1. Br$_{2}$Tl (space group Pnna, No. 52), hole carriers: r²SCAN with spin–orbit coupling Seebeck coefficient at 300 K and a carrier concentration of 1e+18 cm⁻³ 655 μV K⁻¹, Seebeck coefficient at 300 K and a carrier concentration of 1e+19 cm⁻³ 458 μV K⁻¹, Seebeck coefficient at 300 K and a carrier concentration of 1e+20 cm⁻³ 266 μV K⁻¹, Seebeck coefficient at 300 K and a carrier concentration of 1e+21 cm⁻³ 96 μV K⁻¹